| Crystal | Space group | System | Method | Remark | Result |
|---|---|---|---|---|---|
| SrSeO3 | P21/m | interstitial Li | r2SCAN with HSE06 band edges | further charges may be stable | number of unpaired electrons in the +1 charge state 0.00; number of unpaired electrons in the 0 charge state 1 |
| Ba2ZnMoO6 | Fm-3m | Li on Zn's site | r2SCAN with HSE06 band edges | - | number of unpaired electrons in the +2 charge state 1; number of unpaired electrons in the +1 charge state 0.00; number of unpaired electrons in the -1 charge state 0.00 |
| ZnIn2TeSe3 | P1 | In vacancy, site 1a at 0.49 0.52 0.0 | r2SCAN+rVV10 with HSE06 band edges | further charges may be stable | number of unpaired electrons in the +2 charge state 1; number of unpaired electrons in the +1 charge state 0.00; number of unpaired electrons in the -2 charge state 1; number of unpaired electrons in the -3 charge state 0.00 |
| 2H-MoSeS | P63mc | Mo vacancy defect | r2SCAN+rVV10 with HSE06 band edges | - | number of unpaired electrons in the 0 charge state 2; number of unpaired electrons in the -1 charge state 3; number of unpaired electrons in the -2 charge state 2; number of unpaired electrons in the -3 charge state 3 |
| AgZn2GaSe4 | I-42m | Mg-for-Ga substitution | r2SCAN with HSE06 band edges | further charges may be stable | number of unpaired electrons in the 0 charge state 1; number of unpaired electrons in the -1 charge state 0.00 |